Computed values

crystal & theory & specific interface energy γ_i [J/m²] \\
\hline
Ti2AlC/silicon(110) contact & r2SCAN meta-GGA & -0.20 \\
Zr2Rh/4H-SiC(000-1) contact & r2SCAN meta-GGA & 0.95 \\
CoSi2 on β-Ga2O3(001) & r2SCAN meta-GGA & 1.74 \\
pentatungsten trisilicide/aluminum antimonide (001) contact & r2SCAN meta-GGA & 1.69 \\
ScCu2Ga/In2AsP(001) contact & r2SCAN meta-GGA & -0.18 \\
RhTe on Ge(001) & r2SCAN meta-GGA & 0.30 \\
platinum silicide/gallium phosphide (100) contact & r2SCAN meta-GGA & 0.812 \\
ScCu2Ga/3C-SiC(100) contact & r2SCAN meta-GGA & 1.52 \\
MgPd/silicon(100) contact & r2SCAN meta-GGA & 0.39 \\
dinickel boride/AlGaN2(0001) contact & r2SCAN meta-GGA & 2.02 \\
TaSi2 on Si(001), with segregated P & r2SCAN meta-GGA & 1.46 \\
α-FeSi2 on Si(001), with segregated Sb & r2SCAN meta-GGA & 1.21 \\